Simulation summary

- Ga3AlSbAs3 (Amm2): hybrid DFT (HSE06) E_f -0.4 eV/atom
- CaTiPt₂Al intermetallic (I4̄m2, tetragonal): DFT (r2SCAN) E_f -1.0 eV/atom
- Ti3C2 MXene (P63/mmc): DFT (r2SCAN) E_f -0.8 eV/atom
- Sc₃As₂Te (P6₃/mmc, hexagonal): SCAN+rVV10 (remark: doubtful: it includes the strain energy of another functional's geometry) E_f -1.5 eV/atom
- BaMgAlSn₂ intermetallic (I4̄m2, tetragonal): DFT (PBEsol) E_f -0.4 eV/atom
- In3AlP4 (P-43m): r2SCAN+rVV10 E_f -0.4 eV/atom
- BaNa₂Mg intermetallic (Fm3̄m, cubic): hybrid DFT (HSE06) E_f 0.1 eV/atom
- LaRhNiP₂ (lanthanum rhodium nickel phosphide) (I4̄m2, tetragonal): hybrid DFT (HSE06) E_f -1.1 eV/atom
- Ag₂In₂TeSe₃ (C2, monoclinic): r2SCAN+rVV10 E_f -0.4 eV/atom
- NiRh2Ir (Pmmm): DFT (r2SCAN) E_f 0.0 eV/atom
- Ag₃Mn₂Cl₈ (silver manganese chloride) (C2/m, monoclinic): r2SCAN+U+rVV10 E_f -1.0 eV/atom
- Ag₅InCl₁₂ (silver indium chloride) (P1̄, triclinic): r2SCAN+rVV10 E_f -0.8 eV/atom
- Ca₆Pt₂Au intermetallic (P3̄1m, trigonal): PET-OMat-S (machine-learned potential) E_f -0.6 eV/atom
- PrH₃ (praseodymium hydride) (Pmmn, orthorhombic): DFT (r2SCAN) E_f -0.6 eV/atom
- Mg₂Ir₃Ge (magnesium iridium germanide) (R3̄m, rhombohedral): DFT (r2SCAN) E_f -0.4 eV/atom
- Sr₂ZnWO₆ (strontium zinc tungsten oxide) (I4/m, tetragonal): DFT (r2SCAN) E_f -2.7 eV/atom